Crystal; Space group; System; Functional; Remark; Effective mass of electrons [m0]
ordered MgSe₀.₇₅Te₀.₂₅; Cm; -; EV93; -; 0.25
ordered In₀.₇₅Al₀.₂₅Sb; P4̄3m; -; r²SCAN+rVV10; -; 0.05
BeInVF₆; P1; -; r²SCAN+U+rVV10; -; 27.00
Tl₂MnBr₃Cl; Immm; -; r²SCAN+U+rVV10; -; 0.54
As2SO2; C2; +3% biaxial strain in the (001) plane; r²SCAN+D3(BJ); -; 0.84
SrPbS₂O₈; P3̄m1; -; LMBJ; doubtful; 2.24
Pb₈O₃(B₂O₅)(BO₃)₂; Aea2; -; r2SCAN; -; 0.93
Bi2WO6; Aea2; -3% biaxial strain in the (001) plane; r2SCAN; doubtful; 1.33
GeV(BO₃)₂; R3̄; -; r²SCAN+U; -; 1.30
lanthanum tantalate; I4₁/a; at a pressure of 15 GPa; PBEsol; -; 1.69
RhTeCl; C2/m; [001], [010] shear strain component = +1.2%; r²SCAN+D3(BJ); doubtful; 0.47
Sn(CH3)2(SCN)2; Pmmn; -; r²SCAN+rVV10; -; 1.40
C₁₈H₁₄O₂S₂; P1̄; at a pressure of 2 GPa; SCC-DFTB+LJ (tight binding); doubtful; 2.89
K₂Sc₂PuS₆; C2/m; -; r²SCAN+rVV10; -; 7.80
Ag₂SnSe₃; Fdd2; -; r²SCAN+rVV10; -; 0.15
C₈H₄P₂; P2₁/c; -; r2SCAN; doubtful; 1.44
Cs₂OsBr₂Cl₄; I4/mmm; -; r²SCAN+rVV10; -; 15.00
C₁₁H₁₁Br₂NO₅; P1̄; -; r²SCAN+rVV10; -; 9.40
Rb₂BaUTe₄; P2/m; -; r²SCAN+rVV10; -; 5.60
Lu₅Tc₂O₁₂; C2/m; -; r2SCAN; -; 2.80
La₂TiO₅; Cmcm; -; HSE06; -; 1.56
Mg8SeTe7; Pmm2; +1.5% uniaxial strain along [010]; r2SCAN; -; 0.23
Pr₂Ti₂O₅S₂; I4/mmm; -; r2SCAN; -; 0.93
BaB12H12; P31c; -; r2SCAN; -; 1.00
RbScS2; P63/mmc; -; PBEsol; -; 0.64
RbYHgO₃; P2₁/m; -; r2SCAN; -; 1.00
AgCoIO₆; C2; -; r2SCAN; -; 2.30
Fe2WO6; Pnnm; -; r²SCAN+U; -; 2.90
Ga₂Al₂BAs₅; R3m; -; r²SCAN+rVV10; -; 0.10
LaCeO₂Br₂; P4mm; -; r²SCAN+rVV10; -; 4.40
Cs₄InSbBr₁₂; P4/mmm; -; r²SCAN+rVV10; -; 0.56
CaCdSn₃O₈; Cm; -; r²SCAN+rVV10; -; 0.30